Simulation summary

r2SCAN gives InMgNiSc₂ [Cmcm] an average distance from In to its 12 nearest neighbors of 3.164 Å.